Crystal	Space group	Case	Method	Remark	Result	experimental value
BaAu2SnS4	C2221	K on Ba's site	r2SCAN+rVV10 with HSE06 band edges	-	charge-state transition level (0/1-) referenced to the VBM 0.05 eV; charge-state transition level (0/1-) under the CBM 1.43 eV	-
barium silver fluoride BaAg$_{7}$F$_{12}$	Im-3	-	r2SCAN meta-GGA	-	density of states at the Fermi level 0.46 per eV per atom	-
potassium phosphide K$_{3}$P$_{11}$	Pbcn	-	r2SCAN+rVV10	-	shear modulus 6 GPa; Young's modulus 15 GPa	-
Sc2CoRh5B2	P4/mbm	-	r2SCAN meta-GGA	-	ΔH$_{f}$ -0.8 eV/atom	-
rock-salt PbPo(100) surface	-	PbPo-terminated, with PbPo beneath, from the bulk band edges	r2SCAN+rVV10	-	E$_{vac}$ − E$_{VBM}$ 4.7 eV	-
Lu4Zr3O12	P-1	-	r2SCAN meta-GGA	-	cell volume per atom 13 A^3/atom	-
BaZnVF7	P21/c	-	r2SCAN+U	-	C$_{46}$ -7.2 GPa	-
Al$_{4}$N$_{3}$P	P3m1	on the lattice of Ga4N3P	DFT (PBEsol)	without LO-TO splitting	highest Γ-point phonon frequency 697 cm^-1	-
La-Cu-Zn-Ag compound La$_{6}$Cu$_{2}$ZnAg$_{3}$	I4mm	-	DFT (PBEsol)	-	density of states N(E) averaged over approximately E$_{F}$ ± 0.4 eV 1.050 states/eV per atom	-
C$_{3}$H$_{7}$N$_{3}$O$_{5}$	C2/c	-	r2SCAN+rVV10	-	average partial charge on carbon by Bader partitioning 2.04 e; average partial charge on hydrogen by Bader partitioning 0.60 e; average partial charge on oxygen by Bader partitioning -1.25 e; average partial charge on nitrogen by Bader partitioning -1.35 e	-
niobium sulfide NbS$_{4}$	C2/c	at 300 K	r2SCAN+rVV10	-	median speed of the phonons responsible for heat conduction along the easiest heat-flow direction 3.4 km/s; median lifetime of the phonons responsible for heat conduction along the easiest heat-flow direction 11 ps	-
CoMnTe6	R-3	-	r2SCAN meta-GGA	-	Fermi-level DOS including spin-orbit effects 0.42 per eV per atom	-
silver tungsten chloride AgWCl$_{6}$	P-1	-	r2SCAN+U+rVV10	-	E$_{VBM}$ − E$_{VBM}$(opposite spin) 0.62 eV; opposite-spin conduction band edge above the CBM 0.73 eV	-
Cd$_{2}$ZrF$_{8}$·6H$_{2}$O	C2/c	-	r2SCAN+rVV10 shifted to the HSE06 gap	-	refractive index n (λ → ∞) 1.51; high-frequency relative permittivity 2.29; optical constant n at 589 nm 1.52; optical birefringence (λ → ∞) 0.011; birefringence at 589 nm 0.011; Abbe number V$_{d}$ 81	-
BaPdPtSn2	P4/nmm	-	r2SCAN meta-GGA	-	400–700 nm absorption cross section per volume of a sphere in water in the small-particle limit 31 μm²/μm³; 700–1350 nm absorption cross section per volume of a sphere in water in the small-particle limit 5.2 μm²/μm³	-
aluminum niobium oxide AlNbO$_{4}$	P2/c	at 600 K	r2SCAN meta-GGA	-	a-axis κ$_{ph}$ within one 100 nm crystallite 4.6 W/m-K; phonon thermal conductivity in the b direction inside one 100 nm grain 3.0 W/m-K; κ$_{L}$ ∥ c (within one 100 nm grain) 5.2 W/m-K	-
orthorhombic CaZrO$_{3}$	-	-	DFT (PBEsol)	-	B$_{0}$ 161 GPa	bulk modulus = 154 GPa (GdFeO3-type perovskite, isothermal, from high-pressure compression)
K2NiF4-type SrLaCoO$_{4}$	I4mm	at 600 K	r2SCAN+U	-	lattice thermal conductivity κ$_{L}$ 3.7 W/m-K; lattice thermal conductivity κ$_{l}$ in the absence of isotopic disorder 3.7 W/m-K; phonon thermal conductivity for a grain size of 100 nm 2.9 W/m-K; lattice thermal diffusivity (D$_{lat}$) 1.2 mm²/s; volumetric heat capacity at constant volume 3.08 MJ/(m³ K); C$_{v}$-weighted anharmonic phonon linewidth as % of frequency 5.2	-
Fe-Co-Ir compound FeCo$_{8}$Ir$_{2}$	C2/m	-	r2SCAN meta-GGA	-	Fe atomic magnetic moment μ(Fe) 3.02 Bohr magnetons; Ir atomic magnetic moment μ(Ir) 0.69 Bohr magnetons	-
BiCuW2O8	P-1	-	r2SCAN with spin–orbit coupling	The undoped crystal's own electrons and holes change the coefficient by 10 μV/K or more up to 10¹⁸ per cm³ at 600 K and up to 10¹⁹ at 900 K, and the second set's often at heavier doping and lower temperature too. Those values, of which some even have their sign reversed, hang on the gap, and on giving electrons and holes the same relaxation time. r2SCAN usually makes a gap too narrow. HSE06 gives these bands a gap of 1.81 eV; The holes are so heavy that they may hop rather than move in bands, which the calculation assumes	intrinsic thermopower along the most conductive direction at 600 K -784 μV K⁻¹; intrinsic thermopower along the most conductive direction at 900 K -548 μV K⁻¹; intrinsic S at T = 600 K along the principal axis with the second-largest σ -287 μV K⁻¹; intrinsic S at T = 900 K along the principal axis with the second-largest σ -204 μV K⁻¹; intrinsic Seebeck coefficient along the least conductive principal axis at 600 K -118 μV K⁻¹; intrinsic Seebeck coefficient along the least conductive principal axis at 900 K -153 μV K⁻¹	-
C$_{7}$H$_{5}$FeNO$_{5}$	P2$_{1}$/c	-	r2SCAN+rVV10	-	Curie point 35 K; mean-field critical temperature 69 K; asymptotic Curie temperature 69 K; width of the magnon spectrum 18 meV; magnon stiffness constant D 29 meV Å²; magnetic exchange stiffness (A$_{ex}$) 0.25 pJ/m	-
Sc3ZnAl	Cmcm	-	r2SCAN meta-GGA	-	N_3d(E$_{F}$) of Sc in states/(eV·Sc atom) 0.81; N_3d(E$_{F}$) of Zn in states/(eV·Zn atom) 0.017; N_3p(E$_{F}$) of Al in states/(eV·Al atom) 0.15	-
PdSiSe	Pca2$_{1}$	-	r2SCAN meta-GGA	-	rate of change of the band gap with pressure 27.9 meV/GPa; theoretical band gap volume deformation potential -3.21 eV; theoretical change in the smallest direct energy gap per unit volumetric strain -3.89 eV; bulk modulus 115 GPa	-
Ti-Ta-Pt compound TiTaPt$_{2}$	P4/mmm	-	r2SCAN meta-GGA	-	average atomic basin volume of titanium from Bader analysis 9.9 Å^3; average atomic basin volume of tantalum from Bader analysis 13.4 Å^3; average atomic basin volume of platinum from Bader analysis 19.9 Å^3	-
sodium iron rhodium oxide NaFe$_{2}$Rh$_{3}$O$_{8}$	P4$_{3}$32	(111) slab	r2SCAN+U	may be polar	surface energy per unit area 1.6 J/m²	-
HfSTe	P-3m1	random alloy	r2SCAN+rVV10	-	cell volume per atom 28 A^3/atom	-
mercury molybdenum telluride HgMo$_{2}$Te$_{4}$	P-3m1	-	HSE06 hybrid DFT	-	theoretical bandgap energy 1.1 eV	-
Pd4Ge3Si	Pm	-	r2SCAN meta-GGA	metallic, and in good metals electrons carry most of the heat	Pugh's ductility index (B/G) 2.55; speed of sound (longitudinal) 4.95 km/s; v$_{t}$ 2.51 km/s; v$_{m}$ 2.81 km/s; Debye temperature 334 K; amorphous limit of the lattice thermal conductivity 0.88 W/m-K	-
Ag$_{4}$TeS$_{5}$	I4/m	-	r2SCAN meta-GGA	-	C$_{11}$ 92.1 GPa; C$_{12}$ 50.7 GPa; C$_{13}$ 57.7 GPa; C$_{33}$ 162 GPa; C$_{44}$ 20.6 GPa; C$_{66}$ 19.2 GPa	-
MgZnSe2	R3m	-	HSE06 hybrid DFT	-	theoretical bandgap energy 2.7 eV	-
barium tin vanadium fluoride BaSn$_{2}$VF$_{8}$	P-1	-	r2SCAN with spin–orbit coupling	-	spin magnetisation 0.18 T	-
Y5V2O12	C2/m	-	r2SCAN+U shifted to the HSE06 gap	-	n$_{b}$(589 nm) 0.00; index of refraction along c at a wavelength of 589 nm 2.15; refractive index n at 589 nm for polarisation normal to (100) 2.39	-